| formula | space group | theory | remark | total magnetic moment [μB per formula unit] |
|---|---|---|---|---|
| yttrium fluoride | R-3c, rhombohedral | r2SCAN+rVV10 | - | 0.00 |
| D019 Fe3Ge | P63/mmc, hexagonal | r2SCAN | - | 7.20 |
| MnFe2Sn | P4/mmm, tetragonal | HSE06 | - | 4.37 |
| V12O29 | C2/m, monoclinic | r2SCAN+U | the magnetic order is undecided | 2.00 |
| Heusler MnCo2Si | Fm-3m | WC | - | 5.0 |
| WFeP | Pnma, orthorhombic | r2SCAN | the magnetic order is undecided | 0.00 |
| CsKIn2Sb2Te2 | P-1, triclinic | r2SCAN+rVV10 | - | 0.00 |
| Cu2InSeS2 | Cc, monoclinic | r2SCAN | - | 0.00 |
| Cs2KMoI6 | Fm-3m, cubic | HSE06 | another spin order may be lower | 3.0 |
| Ba8SrCa2 | C2/m, monoclinic | r2SCAN | - | 0.16 |
| LiAlH4 | Cmmm | r2SCAN | - | 0.00 |
| Fe6Co2PdPtNi2 | Cm, monoclinic | AM05 | another spin order may be lower | 20.57 |